We ran DFT (r2SCAN) on Y5RuIr2 (space group Pbam, orthorhombic) and found that its average QTAIM atomic volume of Y is 16.8 Å3, its average QTAIM atomic volume of Ru is 34.8 Å3 and its average QTAIM atomic volume of Ir is 35.7 Å3.